BeS (100) on Zn3P2 (001) by r²SCAN+rVV10 with HSE06 band edges => valence-band edge of BeS above that of Zn3P2 -2.40 eV, conduction-band edge of BeS above that of Zn3P2 0.51 eV
NbZnAl (space group Amm2) by r2SCAN => bulk modulus 156 GPa
Rb4OIBr (space group Cmcm) by HSE06 => computed Eg 1.87 eV
Mg3CuAl3Ge2 (space group P-62m) by r2SCAN => elastic tensor component C11 146 GPa, elastic tensor component C12 49.5 GPa, elastic tensor component C13 37.9 GPa, elastic tensor component C33 150 GPa, elastic tensor component C44 39.4 GPa